{"formula": "CaAu2O4", "sg": "I4_1/a", "xc": "DFT-r2SCAN", "cell volume V (28 atoms) [Å³]": 364.0}
{"formula": "PtPd2Ni4", "sg": "R3m", "xc": "DFT-PBEsol", "unit cell volume (hexagonal axes, Z = 3) [Å³]": 263.1}
{"formula": "Ba2Au3Si", "sg": "Pmm2", "xc": "DFT-PBEsol", "volume of the conventional unit cell (Z = 1) [Å³]": 160.1}
{"formula": "Ni3MoO6", "sg": "C2", "xc": "r²SCAN+U", "unit cell volume (20 atoms) [Å³]": 215.8}
{"formula": "YTi2CoH6", "sg": "Amm2", "xc": "DFT (LDA)", "cell volume (20 atoms) [Å³]": 163.7}
{"formula": "c-boron arsenide", "xc": "DFT (LDA)", "unit-cell volume (Z = 4) [Å³]": 107.0, "volume per atom [Å³]": 13.38}
{"formula": "AgAuZnSiS4", "sg": "I-4", "xc": "WC", "cell volume V [Å³]": 323.1, "number of atoms in the cell": 16}
{"formula": "Ag3HfTe4", "sg": "P-43m", "xc": "r²SCAN+rVV10", "conventional cell volume [Å³]": 252.8, "number of formula units Z": 1}
{"formula": "MgCd2ZnSe4", "sg": "R3m", "xc": "DFT-r2SCAN", "volume of the unit cell (hexagonal axes) [Å³]": 639.4, "number of atoms in the cell": 24}
{"formula": "Ag2Al", "sg": "P-62m", "xc": "optB88-vdW", "conventional cell volume (Z = 3) [Å³]": 155.1, "volume per atom [Å³]": 17.24}
{"formula": "YRu", "sg": "Pm-3m", "xc": "DFT-r2SCAN", "unit cell volume [Å³]": 39.00, "number of formula units Z": 1, "volume per atom [Å³]": 19.50}
{"formula": "Rh8CuAu", "sg": "P4/m", "xc": "DFT-PBEsol", "unit-cell volume [Å³]": 136.7, "number of atoms in the cell": 10}
{"formula": "Ga4Al2P5As", "sg": "Cm", "xc": "DFT-PBEsol", "unit-cell volume (24 atoms) [Å³]": 494.6}
{"formula": "Zr3Co4Si4", "sg": "Immm", "xc": "DFT-r2SCAN", "volume of the unit cell [Å³]": 306.8, "number of formula units Z": 2, "volume per atom [Å³]": 13.94}
{"formula": "Y4AgNiO8", "sg": "Cmmm", "xc": "PBE+U", "cell volume (28 atoms) [Å³]": 369.0}
{"formula": "Pt3Sb", "sg": "I4/mmm", "xc": "DFT-r2SCAN", "cell volume V [Å³]": 269.0, "number of atoms in the cell": 16}